CuPdSr<sub>2</sub>As<sub>2</sub> (space group #187), point defect Pd<sub>Cu</sub><sup>0</sup>, 24-atom cell by v2-sregTM (remark: doubtful) → DOS within ~0.4 eV of E<sub>F</sub> 0.395 states/eV per atom
Nb<sub>2</sub>Ag<sub>2</sub>Se<sub>5</sub>S (space group #38) by PBEsol → DOS within ~0.4 eV of E<sub>F</sub> 0.205 states/eV per atom, mixing enthalpy with respect to Cmcm AgNbSe<sub>3</sub> and Cmcm AgNbS<sub>3</sub> -2.995 meV/atom
Nb<sub>2</sub>SrO<sub>5</sub> (space group #65) by r²SCAN → DOS within ~0.4 eV of E<sub>F</sub> 0.212 states/eV per atom, Hill shear modulus 99.80 GPa, E<sub>Hill</sub> 257.2 GPa, largest normal-mode wavenumber at the simulation cell's Brillouin-zone center 638.7 cm^-1, polycrystalline Poisson's ratio ν (Hill average) 0.289, polycrystalline longitudinal sound velocity 7.537 km/s
ZnMnSc<sub>2</sub> (space group #65), spins parallel by PBEsol+SOC → DOS within ~0.4 eV of E<sub>F</sub> 1.103 states/eV per atom, largest on-site spin moment 1.934 μB, maximum magnitude of the site-projected orbital moment 0.025 μB
Sn<sub>3</sub>In<sub>5</sub>Pt<sub>4</sub>Rh<sub>2</sub> (space group #6) by HISS → DOS within ~0.4 eV of E<sub>F</sub> 0.323 states/eV per atom
Nb<sub>15</sub>Ti (space group #221) by r²SCAN → DOS within ~0.4 eV of E<sub>F</sub> 1.410 states/eV per atom
Ca8Sb5P (space group I-4) by r²SCAN → DOS within ~0.4 eV of E<sub>F</sub> 0.552 states/eV per atom
Zn<sub>3</sub>Hf<sub>3</sub>N (space group #227), point defect Ag<sub>Zn</sub> (6-fold site), 1 in 12 by PBEsol → DOS within ~0.4 eV of E<sub>F</sub> 0.586 states/eV per atom